Computed values

1. K₂SBr₆ [Fm3̄m]: HSE06 volume of the unit cell (Z = 4) 1134 Å³, volume per atom 31.50 Å³